Simulation summary

| Crystal | Space group | Theory | Unit cell volume (36 atoms) [Å³] |
|---|---|---|---|
| orthorhombic Nb8Pt | No. 69 | MACE-MPA-0 (machine-learned potential) | 642.0 |